{"formula": "BaCuVS3", "sg": "Cmcm", "xc": "DFT-r2SCAN", "magnetisation [T]": 0.19, "spin polarisation at Fermi level [%]": 100}
{"formula": "Ir5Ru2Mn", "sg": "I4/mmm, no. 139", "xc": "DFT-r2SCAN", "magnetisation [T]": 0.26, "spin polarisation at Fermi level [%]": 9}
{"formula": "WNb2Te4Se2", "sg": "R3m, no. 160", "xc": "r2SCAN+rVV10", "magnetisation [T]": 0.00, "spin polarisation at Fermi level [%]": 1}
{"formula": "Ba6NiPd", "sg": "P-31c", "xc": "DFT-r2SCAN", "magnetisation [T]": 0.014, "spin polarisation at Fermi level [%]": -14}
{"formula": "La3CTe", "sg": "P21/m", "xc": "r2SCAN+rVV10", "magnetisation [T]": 0.063, "spin polarisation at Fermi level [%]": -29}
{"formula": "IrRhMgO6", "sg": "P-31c, no. 163", "xc": "DFT-r2SCAN", "magnetisation [T]": 0.34, "spin polarisation at Fermi level [%]": 20}
{"formula": "Na2TlUCl6", "sg": "R3", "xc": "r2SCAN+U", "magnetisation [T]": 0.12}
{"formula": "PuBaTlCl6", "sg": "P-31c, no. 163", "xc": "r2SCAN+rVV10", "magnetisation [T]": 0.19}
{"formula": "PtSc6As2", "sg": "P-62m, no. 189", "xc": "DFT-r2SCAN", "magnetisation [T]": 0.29, "spin polarisation at Fermi level [%]": 59}
{"formula": "Al3IrNiCoZr3", "sg": "P-6, no. 174", "xc": "DFT-r2SCAN", "magnetisation [T]": 0.052, "spin polarisation at Fermi level [%]": 15}
{"formula": "Ru2AgBaO8", "sg": "C2/m, no. 12", "xc": "DFT-r2SCAN", "magnetisation [T]": 0.17, "spin polarisation at Fermi level [%]": 100}